First-principles data

Crystal, Method, Remark, Result
amorphous Si67Li33 oxide, r2SCAN+rVV10, a learned potential made the glass; this method failed its lab check; its conductivities tend to be low, κAF(100 K) 0.479 W/(m K); κAF(150 K) 0.684 W/(m K); κAF(200 K) 0.830 W/(m K); κAF(250 K) 0.935 W/(m K); κAF(400 K) 1.12 W/(m K); κAF(500 K) 1.19 W/(m K)
amorphous La29Hf26Al24Zr21 oxynitride with 6% N, r2SCAN+rVV10, a learned potential made the glass; this method failed its lab check; its conductivities tend to be low, κAF(100 K) 0.384 W/(m K); κAF(150 K) 0.534 W/(m K); κAF(200 K) 0.647 W/(m K); κAF(250 K) 0.729 W/(m K); κAF(400 K) 0.860 W/(m K); κAF(500 K) 0.900 W/(m K)
amorphous Si79Li21 oxide, r2SCAN+rVV10, a learned potential made the glass; this method failed its lab check; its conductivities tend to be low, κAF(600 K) 1.16 W/(m K)
amorphous Ga64In36 oxide, r2SCAN+rVV10, a learned potential made the glass; this method failed its lab check; its conductivities tend to be low, κAF(600 K) 0.921 W/(m K)
amorphous Al₂₀.₇Ta₁₃.₈O₆₅.₅, r2SCAN+rVV10, a learned potential made the glass; this method failed its lab check; its conductivities tend to be low, κAF(100 K) 0.365 W/(m K); κAF(150 K) 0.527 W/(m K); κAF(200 K) 0.649 W/(m K); κAF(250 K) 0.740 W/(m K); κAF(400 K) 0.899 W/(m K); κAF(500 K) 0.952 W/(m K)
amorphous GaGeSe (atomic ratio Ga:Ge:Se = 25:14:61), r2SCAN+rVV10, a learned potential made the glass; this method failed its lab check; its conductivities tend to be low, κAF(100 K) 0.177 W/(m K); κAF(150 K) 0.193 W/(m K); κAF(200 K) 0.200 W/(m K); κAF(250 K) 0.204 W/(m K); κAF(400 K) 0.209 W/(m K); κAF(500 K) 0.210 W/(m K)
"amorphous C:H (56 at.% C and 44 at.% H, density 2.476 g/cm³)", r2SCAN+rVV10, a learned potential made the glass; the glass is under strong stress; this method failed its lab check; its conductivities tend to be low, κAF(100 K) 0.395 W/(m K); κAF(150 K) 0.710 W/(m K); κAF(200 K) 1.01 W/(m K); κAF(250 K) 1.28 W/(m K); κAF(400 K) 1.89 W/(m K); κAF(500 K) 2.15 W/(m K)
amorphous Al58B23Si19 oxide, r2SCAN+rVV10, a learned potential made the glass; this method failed its lab check; its conductivities tend to be low, κAF(600 K) 1.26 W/(m K)
"amorphous SiN:H (42.1 at.% Si, 50.2 at.% N and 7.7 at.% H, density 2.9 g/cm³)", r2SCAN+rVV10, a learned potential made the glass; this method failed its lab check; its conductivities tend to be low, κAF(600 K) 1.66 W/(m K)
amorphous Nb₁₉Ti₁₁.₂O₆₉.₈, r2SCAN+rVV10, a learned potential made the glass; this method failed its lab check; its conductivities tend to be low, κAF(100 K) 0.449 W/(m K); κAF(150 K) 0.627 W/(m K); κAF(200 K) 0.754 W/(m K); κAF(250 K) 0.846 W/(m K); κAF(400 K) 1.00 W/(m K); κAF(500 K) 1.05 W/(m K)
amorphous Al₃₇.₆Hf₂O₆₀.₄, r2SCAN+rVV10, a learned potential made the glass; this method failed its lab check; its conductivities tend to be low, κAF(600 K) 1.83 W/(m K)
amorphous Si66Al34 oxynitride with 11% N, r2SCAN+rVV10, a learned potential made the glass; this method failed its lab check; its conductivities tend to be low, κAF(600 K) 1.21 W/(m K)
amorphous Si₃₃.₃Al₄.₉Y₂.₉O₂₀N₃₈.₉, r2SCAN+rVV10, a learned potential made the glass; this method failed its lab check; its conductivities tend to be low, κAF(100 K) 0.438 W/(m K); κAF(150 K) 0.697 W/(m K); κAF(200 K) 0.893 W/(m K); κAF(250 K) 1.04 W/(m K); κAF(400 K) 1.30 W/(m K); κAF(500 K) 1.39 W/(m K)
amorphous SiN₀.₅₃₈ (density 2.564 g/cm³), r2SCAN+rVV10, a learned potential made the glass; this method failed its lab check; its conductivities tend to be low, κAF(100 K) 0.439 W/(m K); κAF(150 K) 0.639 W/(m K); κAF(200 K) 0.770 W/(m K); κAF(250 K) 0.855 W/(m K); κAF(400 K) 0.983 W/(m K); κAF(500 K) 1.02 W/(m K)
a-As₂₉Ga₁₈S₅₃, r2SCAN+rVV10, a learned potential made the glass; this method failed its lab check; its conductivities tend to be low, κAF(100 K) 0.187 W/(m K); κAF(150 K) 0.207 W/(m K); κAF(200 K) 0.217 W/(m K); κAF(250 K) 0.222 W/(m K); κAF(400 K) 0.229 W/(m K); κAF(500 K) 0.231 W/(m K)
amorphous Si84Zr16 oxynitride with 79% N, r2SCAN+rVV10, a learned potential made the glass; this method failed its lab check; its conductivities tend to be low, κAF(600 K) 1.37 W/(m K)
amorphous La₂₆Al₁₄O₆₀, r2SCAN+rVV10, a learned potential made the glass; this method failed its lab check; its conductivities tend to be low, κAF(100 K) 0.398 W/(m K); κAF(150 K) 0.537 W/(m K); κAF(200 K) 0.630 W/(m K); κAF(250 K) 0.692 W/(m K); κAF(400 K) 0.785 W/(m K); κAF(500 K) 0.813 W/(m K)
amorphous Zn48Sn35Ga17 oxide, r2SCAN+rVV10, a learned potential made the glass; this method failed its lab check; its conductivities tend to be low, κAF(100 K) 0.460 W/(m K); κAF(150 K) 0.598 W/(m K); κAF(200 K) 0.692 W/(m K); κAF(250 K) 0.756 W/(m K); κAF(400 K) 0.855 W/(m K); κAF(500 K) 0.885 W/(m K)
amorphous Si₁₇.₁P₉.₅Ti₅.₁O₆₈.₃, r2SCAN+rVV10, a learned potential made the glass; this method failed its lab check; its conductivities tend to be low, κAF(100 K) 0.422 W/(m K); κAF(150 K) 0.571 W/(m K); κAF(200 K) 0.673 W/(m K); κAF(250 K) 0.747 W/(m K); κAF(400 K) 0.882 W/(m K); κAF(500 K) 0.932 W/(m K)
amorphous Si₂₀.₅Ca₁₀.₂La₇.₂O₆₂, r2SCAN+rVV10, a learned potential made the glass; this method failed its lab check; its conductivities tend to be low, κAF(600 K) 0.786 W/(m K)
amorphous Ga₁₁.₂In₁₁.₂Sn₁₁.₂Zn₅O₆₁.₂, r2SCAN+rVV10, a learned potential made the glass; this method failed its lab check; its conductivities tend to be low, κAF(600 K) 0.925 W/(m K)
amorphous C35Si35B30 at 2.308 g/cm³, r2SCAN+rVV10, a learned potential made the glass; this method failed its lab check; its conductivities tend to be low, κAF(600 K) 1.21 W/(m K)
amorphous Ga₂₀.₃In₁₇.₄Zn₂.₈O₅₉.₄, r2SCAN+rVV10, a learned potential made the glass; this method failed its lab check; its conductivities tend to be low, κAF(100 K) 0.448 W/(m K); κAF(150 K) 0.584 W/(m K); κAF(200 K) 0.677 W/(m K); κAF(250 K) 0.741 W/(m K); κAF(400 K) 0.840 W/(m K); κAF(500 K) 0.870 W/(m K)
amorphous In70Sn18W12 oxide, r2SCAN+rVV10, a learned potential made the glass; this method failed its lab check; its conductivities tend to be low, κAF(100 K) 0.426 W/(m K); κAF(150 K) 0.561 W/(m K); κAF(200 K) 0.654 W/(m K); κAF(250 K) 0.718 W/(m K); κAF(400 K) 0.817 W/(m K); κAF(500 K) 0.846 W/(m K)
amorphous Hf₂₂.₅Lu₁₀.₅Ti₂.₁O₆₄.₉, r2SCAN+rVV10, a learned potential made the glass; this method failed its lab check; its conductivities tend to be low, κAF(600 K) 0.938 W/(m K)
amorphous SiTeSe (atomic ratio Si:Te:Se = 32:63:5), r2SCAN+rVV10, a learned potential made the glass; this method failed its lab check; its conductivities tend to be low, κAF(600 K) 0.123 W/(m K)
amorphous Ge₉.₈Ga₈.₁Sn₈.₁W₆.₅O₆₇.₅, r2SCAN+rVV10, a learned potential made the glass; this method failed its lab check; its conductivities tend to be low, κAF(100 K) 0.318 W/(m K); κAF(150 K) 0.411 W/(m K); κAF(200 K) 0.473 W/(m K); κAF(250 K) 0.517 W/(m K); κAF(400 K) 0.591 W/(m K); κAF(500 K) 0.617 W/(m K)